First-principles data

DFT (r2SCAN) predicts that monoclinic In2AgMg6 (C2/m, #12) has a reflectance at 450 nm of 85 %, a reflectance at 550 nm of 86 %, a reflectance at 633 nm of 85 % and a reflectance at 650 nm of 85 %.

r2SCAN with HSE06 band edges gives O on P's site in SrAgP (P63/mmc) (in the growth that favours it most) a defect formation energy at mid-gap of 3.22 eV.

DFT (r2SCAN) predicts that Sr2MgAg3 (Cm) has a 11 component of the elastic stiffness tensor in Voigt notation of 59.5 GPa, a 12 component of the elastic stiffness tensor in Voigt notation of 29.6 GPa, a 13 component of the elastic stiffness tensor in Voigt notation of 25.4 GPa, a 22 component of the elastic stiffness tensor in Voigt notation of 64.2 GPa, a 23 component of the elastic stiffness tensor in Voigt notation of 35.7 GPa and a 33 component of the elastic stiffness tensor in Voigt notation of 52.5 GPa.

r2SCAN+rVV10 gives monoclinic FeFrS2 (C2/c, #15) a net spin moment of 0.00 Bohr magnetons per atom.

r2SCAN+U gives holmium ferrite perovskite (remark: 4f moments left out) a highest magnetic moment on any atom of 3.93 Bohr magnetons, a net magnetization of 0.00 T and an energy by which FM order is favored over the best competing order of -205 meV per magnetic atom. Measurements on HoFeO3 (Pnma) find an ordered moment of 7.25 μB (for Ho, 1.25 K) and a saturation magnetisation of 0.0091 T (orthorhombically distorted perovskite).

r2SCAN+U gives V4O5F7 (P1) a n(V 3d) per atom summed over filled states of 2.9, an occupied V 3d band center relative to the valence band maximum of -3.82 eV, a n(O 2p) per atom summed over filled states of 4.6, an occupied O 2p band center relative to the valence band maximum of -3.50 eV, a n(F 2p) per atom summed over filled states of 5.6 and an occupied F 2p band center relative to the valence band maximum of -4.90 eV.

RPBE predicts that rhombohedral Ta2ZrC2(01-15) (R-3m, #166) has a RPBE adsorption energy of H of -1.23 eV.

DFT (PBEsol) predicts that tetragonal Na2GeN2 (I4/mmm, #139) (remark: doubtful) has an average high-frequency dielectric constant of 4.319 and a static refractive index n(0) averaged over directions of 2.078.

DFT (r2SCAN) predicts that cubic Co4ZnMgS8 (F-43m, #216) has a frequency of the strongest Raman-active phonon of 282 cm⁻¹, a percentage of the total Raman spectral area in the strongest line of 58, an absolute Raman efficiency of the dominant peak of 5200 ×10⁻⁹ per cm per sr, a sum of the scattering efficiencies of all Raman lines of 8900 ×10⁻⁹ per cm per sr and an orientationally averaged clamped-ion permittivity of 11.34.

DFT (r2SCAN) gives CsAgPb2F8 (P2/m) an average volume per atom of 20.6 A^3/atom.

hybrid DFT (HSE06) predicts that tetragonal NaAuF4 (sodium tetrafluoroaurate(III)) (I4/mcm, #140) has a minimum optical phonon frequency ω_min at the Γ point (imaginary modes negative) of 50.83 cm⁻¹.

hybrid DFT (HSE06) gives trigonal W4In6Se17 (P3, #143) a calculated Eg of 1.42 eV.

r2SCAN shifted to the HSE06 gap predicts that rhombohedral V2Eu2CaO8 (R-3m, #166) has a refractive index extrapolated to infinite wavelength of 2.48, a high-frequency dielectric constant ε∞ of 6.17, a n(589 nm) of 2.62, a Δn(λ → ∞) of 0.419, a birefringence at a wavelength of 589 nm of 0.894 and a direct absorption onset at α = 1 μm⁻¹ of 1.66 eV.

HSE06 + SOC predicts that p-type carriers in orthorhombic HgAg2SiS4 (Pmn21, #31) has a S at carrier concentration 1e+18 cm⁻³ and T = 900 K of 681 μV/K, a S at carrier concentration 1e+19 cm⁻³ and T = 900 K of 483 μV/K, a S at carrier concentration 1e+20 cm⁻³ and T = 900 K of 291 μV/K and a S at carrier concentration 1e+21 cm⁻³ and T = 900 K of 128 μV/K.

HSE06 with spin-orbit coupling gives tetragonal Sn2ZnCdSb4 (I-4, #82) a calculated Eg of 0.07 eV.

r2SCAN+rVV10 gives a-Si0.67B0.33O0.956N0.586 (remark: a learned potential made the glass) a harmonic lattice specific heat CV at 500 K of 1.03 J/(g K) and a harmonic lattice specific heat CV at 600 K of 1.12 J/(g K).